Computed values

Calculations on MgBeS2 [I-42d] with r²SCAN yield an electron effective mass m<sub>n</sub>* (density of states) of 0.41 mₑ, a conduction-band effective DOS at 300 K of 6.7e+18 cm^-3, an energy separation between the two lowest conduction bands of 1.13 eV, a hole effective mass of 1.1 mₑ, a m<sub>dh</sub>* of 1.5 mₑ and a N<sub>v</sub> at 300 K of 4.8e+19 cm^-3.